Calculations on the (110) surface of Cu3Au-type NbIr₃ (outermost layer 2 Ir, subsurface NbIr and, on the other side, outermost layer NbIr, subsurface 2 Ir) with r2SCAN meta-GGA yield an avg. surface energy γ_s of 3.30 J/m^2 and a half the trace of the mean surface stress tensor (tensile positive) of 2.2 N/m.
Calculations on the (201̄) surface of monoclinic BaSrAuO₃ (#12) (outermost layer a half-occupied layer of Ba, subsurface O and, on the other side, outermost layer a half-occupied layer of Ba, subsurface SrAuO) with r2SCAN meta-GGA yield an avg. surface energy γ_s of 0.79 J/m^2 and a half the trace of the mean surface stress tensor (tensile positive) of 1.7 N/m.
Calculations on the (001) surface of monoclinic Ca₃Al₂TiO₈ (#4) (outermost layer 2 O, subsurface Ti and, on the other side, outermost layer Ca₂O₂, subsurface 2 O) with r2SCAN meta-GGA yield an avg. surface energy γ_s of 1.37 J/m^2, a position of filled surface states above the valence band edge of 0.68 eV and a half the trace of the mean surface stress tensor (tensile positive) of 1.7 N/m.
Calculations on the (001) surface of HfTiPd2Cu2In2 (P-4m2) (ending in TiIn over PdCu and, on the other side, ending in PdCu over HfIn) with r2SCAN meta-GGA yield an avg. surface energy γ_s of 1.81 J/m^2 and a half the trace of the mean surface stress tensor (tensile positive) of 2.6 N/m.
Calculations on the (001) surface of orthorhombic Sc₃Mg₄Al (#71) (outermost layer Mg, subsurface Sc and, on the other side, outermost layer Mg, subsurface Mg) with r2SCAN meta-GGA yield an avg. surface energy γ_s of 0.92 J/m^2 and a half the trace of the mean surface stress tensor (tensile positive) of 0.4 N/m.
Calculations on the (101) surface of D022 HfAl₃ (outermost layer Al, subsurface Al and Hf and, on the other side, outermost layer Al, subsurface Hf) with r2SCAN meta-GGA yield an avg. surface energy γ_s of 1.87 J/m^2 and a half the trace of the mean surface stress tensor (tensile positive) of 1.4 N/m.
With r2SCAN meta-GGA, we obtain for the (111) surface of cubic ScAg₂Al (#225) (outermost layer Sc, subsurface Ag and, on the other side, outermost layer Ag, subsurface Al) an avg. surface energy γ_s of 1.37 J/m^2 and a half the trace of the mean surface stress tensor (tensile positive) of 2.1 N/m.
With r2SCAN meta-GGA, we obtain for the (110) surface of orthorhombic La₂Pd₃Al₅ (#72) (outermost layer a half-occupied layer of La, subsurface Pd and, on the other side, outermost layer a half-occupied layer of La, subsurface PdAl) an avg. surface energy γ_s of 1.40 J/m^2 and a half the trace of the mean surface stress tensor (tensile positive) of 0.7 N/m.
Calculations on the (20-1) surface of Nb4RhPt3 (C2/m) (ending in Pt over Nb, Pt, Nb and Rh and, on the other side, ending in Nb over Pt, Nb and Rh) with r2SCAN meta-GGA yield an avg. surface energy γ_s of 2.80 J/m^2 and a half the trace of the mean surface stress tensor (tensile positive) of 0.9 N/m.
Calculations on the (100) surface of monoclinic ordered NiGe₀.₂₅Si₀.₇₅ (#11) (outermost layer 2 Si, subsurface 4 Ni and, on the other side, outermost layer GeSi, subsurface 4 Ni) with r2SCAN meta-GGA yield an avg. surface energy γ_s of 2.23 J/m^2 and a half the trace of the mean surface stress tensor (tensile positive) of 2.1 N/m.
Calculations on the (201̄) surface of monoclinic BiAlS₂ (#15) (outermost layer a half-occupied layer of Bi, subsurface S) with r2SCAN meta-GGA yield an avg. surface energy γ_s of 0.39 J/m^2 and a half the trace of the mean surface stress tensor (tensile positive) of 1.2 N/m.
Calculations on the (111) surface of cubic ScTiRu₂ (#225) (outermost layer a half-occupied layer of Ru, subsurface Ti and, on the other side, outermost layer a half-occupied layer of Ru, subsurface Sc) with r2SCAN meta-GGA yield an avg. surface energy γ_s of 2.57 J/m^2 and a half the trace of the mean surface stress tensor (tensile positive) of 2.0 N/m.
With r2SCAN meta-GGA, we obtain for the (100) surface of tetragonal Ba₂SrB₁₈ (#123) (outermost layer Ba₂Sr, subsurface 3 B and, on the other side, outermost layer 3 B, subsurface 12 B) an avg. surface energy γ_s of 2.25 J/m^2 and a half the trace of the mean surface stress tensor (tensile positive) of -0.8 N/m.
With r2SCAN meta-GGA, we obtain for the (0001) surface of stage-1 EuC₆ (outermost layer 6 C, subsurface Eu and, on the other side, outermost layer Eu, subsurface 6 C) an avg. surface energy γ_s of 0.45 J/m^2 and a half the trace of the mean surface stress tensor (tensile positive) of 1.8 N/m.
With r2SCAN meta-GGA, we obtain for the (001) surface of Y3Co2Ge4 (C2/m) (ending in Ge over Y and, on the other side, ending in Y over Co) an avg. surface energy γ_s of 1.19 J/m^2 and a half the trace of the mean surface stress tensor (tensile positive) of 1.8 N/m.
Calculations on the (010) surface of triclinic C₁₆H₂₆Cu₂N₄O₁₂ (#2) (outermost layer H (out of H₂O), subsurface 2 H (out of 6 H), C, H (out of H₂O), H, C, H (out of HO), C and CO₂ and, on the other side, outermost layer H, subsurface O (out of HO), 2 H, HO (out of H₂O), 4 H (out of 6 H), C, HO (out of H₂O) and H) with r2SCAN+rVV10 yield an avg. surface energy γ_s of 0.16 J/m^2 and a half the trace of the mean surface stress tensor (tensile positive) of 0.1 N/m.
Calculations on the (110) surface of tetragonal TiW₃ (#123) (outermost layer a half-occupied layer of W, subsurface TiW) with r2SCAN meta-GGA yield an avg. surface energy γ_s of 3.51 J/m^2 and a half the trace of the mean surface stress tensor (tensile positive) of 2.1 N/m.
With r2SCAN meta-GGA, we obtain for the (0001) surface of hexagonal Zr₆NiAs₂ (#189) (outermost layer Zr₃As₂, subsurface Zr₃Ni and, on the other side, outermost layer Zr₃Ni, subsurface Zr₃As₂) an avg. surface energy γ_s of 1.87 J/m^2 and a half the trace of the mean surface stress tensor (tensile positive) of 2.0 N/m.
Calculations on the (10-11) surface of Rb4CaBr6 (R-3c) (ending in Br over half a plane of Rb and Rb) with r2SCAN+rVV10 yield an avg. surface energy γ_s of 0.31 J/m^2, a position of filled surface states above the valence band edge of 0.16 eV and a half the trace of the mean surface stress tensor (tensile positive) of -0.1 N/m.
With r2SCAN meta-GGA, we obtain for the (0001) surface of Zr₃AlC₂ MAX phase (#194) (outermost layer Al, subsurface Zr and, on the other side, outermost layer Zr, subsurface C) an avg. surface energy γ_s of 1.91 J/m^2 and a half the trace of the mean surface stress tensor (tensile positive) of 1.6 N/m.
With r2SCAN meta-GGA, we obtain for the (20-1) surface of Ti11Se4 (C2/m) (ending in TiSe over TiSe and Ti and, on the other side, ending in Ti over Se) an avg. surface energy γ_s of 1.37 J/m^2 and a half the trace of the mean surface stress tensor (tensile positive) of 0.6 N/m.
Calculations on the (10-11) surface of Ca10V3O12(PO4)3F2 (P-6) (ending in O over half a plane of Ca, O, O and CaVO and, on the other side, ending in O over half a plane of Ca, O, O and CaOP) with r2SCAN meta-GGA yield an avg. surface energy γ_s of 0.84 J/m^2, a position of filled surface states above the valence band edge of 0.42 eV, a lowest empty surface level below the bottom of the conduction band of 0.24 eV and a half the trace of the mean surface stress tensor (tensile positive) of 0.1 N/m.
With r2SCAN meta-GGA, we obtain for the (0001) surface of trigonal Mo₂C (#162) (outermost layer C, subsurface 3 Mo and, on the other side, outermost layer 3 Mo, subsurface 2 C) an avg. surface energy γ_s of 3.04 J/m^2 and a half the trace of the mean surface stress tensor (tensile positive) of 1.0 N/m.
With r2SCAN meta-GGA, we obtain for the (111) surface of CsCl-type LaCd (#221) (outermost layer Cd, subsurface La and, on the other side, outermost layer La, subsurface Cd) an avg. surface energy γ_s of 0.93 J/m^2 and a half the trace of the mean surface stress tensor (tensile positive) of 0.6 N/m.